Calculated properties

crystal	symmetry	method	remark	result
TiMn2Ga	#225	DFT-PBEsol	doubtful	cell volume (16 atoms) 201.0 Å³
Mo3CrCN3	#6	DFT-PBE	-	cell volume (8 atoms) 78.06 Å³
barium monosulfide	#63	HSE06+D3	-	cell volume 229.8 Å³; number of formula units Z 4
HfMoS3Te	#156	rVV10	-	cell volume (Z = 1) 131.7 Å³
KFeBO3	P212121	PBE+U	-	cell volume (24 atoms) 347.5 Å³
SrCaMg4Al4N8	#1	DFT (r2SCAN)	-	cell volume 218.2 Å³; number of formula units Z 1; volume per atom 12.12 Å³
Na2CuF4	#14	CHGNet 0.3.0 (machine-learned potential)	-	cell volume 178.7 Å³; number of formula units Z 2
V7Pt	#139	DFT (r2SCAN)	-	cell volume (16 atoms) 213.3 Å³
K2(HTeO3)2·H2O	#4	r2SCAN+rVV10	-	cell volume 420.0 Å³; number of formula units Z 2
SnPbGe3Si3	#6	SevenNet-0 (machine-learned potential)	-	cell volume (8 atoms) 208.4 Å³; volume per atom 26.05 Å³
Hf2RuAl3	#166	PET-OMAD-S (machine-learned potential)	-	cell volume (hexagonal axes) 295.1 Å³; number of formula units Z 3
HfTiCN	#160	DFT (r2SCAN)	-	cell volume (hexagonal axes) 131.6 Å³; number of atoms in the cell 12
silver gallium ditelluride	#122	SCAN+rVV10	-	cell volume 477.6 Å³; number of formula units Z 4
Sc2ZrTaN5	P-1	DFT (r2SCAN)	-	cell volume (Z = 4) 410.4 Å³
zinc-blende gallium mononitride	#216	DFT (r2SCAN)	-	cell volume 91.12 Å³; number of formula units Z 4
MgHg2STeSe	Cm	DFT (r2SCAN)	-	cell volume 697.1 Å³; number of atoms in the cell 24